Compound  Space group  Theory  Result  lab value
ZnAgN  F-43m, no. 216  MACE-MPA-0 (machine-learned potential)  lowest optical phonon at the zone centre (negative if imaginary) -78.72 cm⁻¹  -
BiBr3 (bismuth tribromide)  R-3c, no. 167  r2SCAN+D4  energy of formation -0.80 eV/atom  BiBr3 (P21/c): formation enthalpy -276 kJ/mol (298 K)
MgGa2S4  P-3m1  r2SCAN+rVV10  calculated least direct gap 1.70 eV  -
HgBaO2  P6322, no. 182  r²SCAN  density 7.25 g/cm³; energy above competing phases 48 meV/atom; cohesive energy 3.78 eV/atom  -